Calculated properties

| Formula | Space group | Functional | avg. Im ε$_{inter}$ for λ from 800 to 2500 nm |
|---|---|---|---|
| AlGe$_2$Pd$_8$ | C2/m, monoclinic | r²SCAN | 35 |
| LaMgSi | P4/nmm, tetragonal | r²SCAN | 14 |
| Ce$_2$Ni$_7$P$_4$ | Pmn2$_1$, orthorhombic | r²SCAN | 36 |
| Sc2Pd6Al | R-3m | r²SCAN | 23 |
| Sc3IrIn2 | Cmmm | r²SCAN | 36 |
| Hf$_5$Si$_4$ | P6$_3$/mcm, hexagonal | r²SCAN | 28 |
| ThZn$_4$ | I4/mmm, tetragonal | r²SCAN | 30 |
| Au$_3$Ba$_2$MgSb$_4$ | P$\bar{4}$m2, tetragonal | r2SCAN+rVV10 | 11 |
| BCoV | Cmcm, orthorhombic | r²SCAN | 34 |
| HfSc$_3$Si$_8$ | Pmm2, orthorhombic | r²SCAN | 29 |
| Al$_4$Au$_3$SnY$_2$ | P$\bar{4}$m2, tetragonal | r²SCAN | 29 |
| ScHf3Ni4 | Pm | r²SCAN | 41 |
| La3AgIn3Ge2 | P-62m | r²SCAN | 39 |
| RuSc$_3$Si$_3$ | C2/m, monoclinic | r²SCAN | 31 |
| CrPdV | P4/nmm, tetragonal | r²SCAN | 52 |
| Sc2AuGa | P4/mmm | r²SCAN | 19 |
| Al$_3$Ir$_2$NiScTi$_2$ | Amm2, orthorhombic | r²SCAN | 33 |
| CNbPTi | P$\bar{3}$m1, trigonal | r²SCAN | 41 |
| Pd$_3$Ru$_3$Ta$_2$ | Pmmm, orthorhombic | r²SCAN | 38 |
| AlC$_3$Th$_3$ | P4/mmm, tetragonal | r²SCAN | 22 |
| La$_4$S$_2$SbTe | Imma, orthorhombic | r2SCAN+rVV10 | 12 |
| Cu$_2$Pt$_5$W | I4/mmm, tetragonal | r²SCAN | 46 |
| Ca$_2$Ge$_3$Mg$_3$Zn$_3$ | P$\bar{6}$2m, hexagonal | r²SCAN | 15 |
| CuMgP$_4$Sn$_2$ | I$\bar{4}$, tetragonal | r²SCAN | 6.0 |
| GeNdRu | P4/nmm, tetragonal | r²SCAN | 23 |
| MnRu$_2$V | P4/mmm, tetragonal | r²SCAN | 45 |
| Pt$_3$Zr | P6$_3$/mmc, hexagonal | r²SCAN | 26 |
| B$_2$CrNb$_2$ | P4/mbm, tetragonal | r²SCAN | 46 |
| Cr$_3$Fe$_2$Si$_2$ | R3m, rhombohedral | r²SCAN | 24 |
| AlBIr$_2$Y | Cmcm, orthorhombic | r²SCAN | 30 |
| As$_3$PTe$_4$Y$_8$ | R$\bar{3}$m, rhombohedral | r2SCAN+rVV10 | 4.3 |
| AgDyPb | P6$_3$mc, hexagonal | r²SCAN | 16 |